Simulation summary

When n-type carriers in příbramite (copper antimony diselenide) is calculated with r2SCAN + spin-orbit coupling (remark: The undoped crystal's own electrons and holes change the coefficient by 10 μV/K or more up to 10¹⁸ per cm³ at 600 K and up to 10¹⁹ at 900 K, and the second set's often at heavier doping and lower temperature too. Those values hang on the gap, and on giving electrons and holes the same relaxation time. r2SCAN usually makes a gap too narrow), the Seebeck coefficient at 600 K (doping 1e+18 per cm³) is -636 μV/K, the Seebeck coefficient at 600 K (doping 1e+19 per cm³) is -487 μV/K, the Seebeck coefficient at 600 K (doping 1e+20 per cm³) is -294 μV/K and the Seebeck coefficient at 600 K (doping 1e+21 per cm³) is -116 μV/K. We ran HSE06 + spin-orbit coupling on n-type carriers in SnNb3S6 (space group P63/mcm) and found that its Seebeck coefficient at 600 K (doping 1e+18 per cm³) is 21 μV/K, its Seebeck coefficient at 600 K (doping 1e+19 per cm³) is 21 μV/K, its Seebeck coefficient at 600 K (doping 1e+20 per cm³) is 21 μV/K and its Seebeck coefficient at 600 K (doping 1e+21 per cm³) is 28 μV/K. We ran r2SCAN + spin-orbit coupling on n-type carriers in MgTiRhAl (space group F-43m) (remark: The undoped crystal's own electrons and holes change the coefficient by 10 μV/K or more up to 10¹⁸ per cm³ at 600 K and up to 10¹⁹ at 900 K, and the second set's often at heavier doping and lower temperature too. Those values, of which some even have their sign reversed, hang on the gap, and on giving electrons and holes the same relaxation time. HSE06 gives these bands a gap of 1.11 eV) and found that its Seebeck coefficient at 600 K (doping 1e+18 per cm³) is -670 μV/K, its Seebeck coefficient at 600 K (doping 1e+19 per cm³) is -534 μV/K, its Seebeck coefficient at 600 K (doping 1e+20 per cm³) is -339 μV/K and its Seebeck coefficient at 600 K (doping 1e+21 per cm³) is -160 μV/K. We ran r2SCAN + spin-orbit coupling on hole carriers in chalcopyrite silver aluminum diselenide and found that its Seebeck coefficient at 600 K (doping 1e+18 per cm³) is 735 μV/K, its Seebeck coefficient at 600 K (doping 1e+19 per cm³) is 537 μV/K, its Seebeck coefficient at 600 K (doping 1e+20 per cm³) is 344 μV/K and its Seebeck coefficient at 600 K (doping 1e+21 per cm³) is 168 μV/K.